DFT results

La2ZrO5 (Pnma, no. 62)
functional: r2SCAN
field gradient Vzz (Zr): 6.50 ×10²¹ V/m²
field gradient's asymmetry (Zr): 0.56
quadrupole coupling size (Zr): 27.7 MHz
highest NQR line (Zr): 7.87 MHz

La12Co6Ag (Im-3)
functional: r2SCAN
field gradient Vzz (La): -9.06 ×10²¹ V/m²
field gradient's asymmetry (La): 0.31
quadrupole coupling size (La): 45.1 MHz
highest NQR line (La): 9.58 MHz
field gradient Vzz (Co): -3.55 ×10²¹ V/m²
field gradient's asymmetry (Co): 0.17

TiPdZn (P4/nmm, no. 129)
functional: r2SCAN
field gradient Vzz (Ti): 2.33 ×10²¹ V/m²
field gradient's asymmetry (Ti): 0.00
quadrupole coupling size (Ti): 13.9 MHz
highest NQR line (Ti): 2.98 MHz
field gradient Vzz (Pd): -7.40 ×10²¹ V/m²
field gradient's asymmetry (Pd): 0.00

TlIn3Br4 (Cmmm)
functional: r²SCAN+rVV10
field gradient Vzz (Tl): -0.117 ×10²¹ V/m²
field gradient's asymmetry (Tl): 0.32

Ca2YZn2 (P4/mbm, no. 127)
functional: r2SCAN
field gradient Vzz (Ca): -1.10 ×10²¹ V/m²
field gradient's asymmetry (Ca): 0.42
quadrupole coupling size (Ca): 1.08 MHz
highest NQR line (Ca): 0.228 MHz
field gradient Vzz (Y): 2.99 ×10²¹ V/m²
field gradient's asymmetry (Y): 0.00

Hf9Mo4B (P63/mmc, no. 194)
functional: r2SCAN
field gradient Vzz (B): -0.82 ×10²¹ V/m²
field gradient's asymmetry (B): 0.00
quadrupole coupling size (B): 0.807 MHz
highest NQR line (B): 0.403 MHz

CaGaSn2 (I4/mmm, no. 139)
functional: r2SCAN
field gradient Vzz (Ca): -0.12 ×10²¹ V/m²
field gradient's asymmetry (Ca): 0.00
quadrupole coupling size (Ca): 0.117 MHz
highest NQR line (Ca): 0.025 MHz
field gradient Vzz (Ga): 4.84 ×10²¹ V/m²
field gradient's asymmetry (Ga): 0.00

YPS4 (C2/m, no. 12)
functional: r²SCAN+rVV10
field gradient Vzz (Y): -5.17 ×10²¹ V/m²
field gradient's asymmetry (Y): 0.80
field gradient Vzz (P): 2.66 ×10²¹ V/m²
field gradient's asymmetry (P): 0.80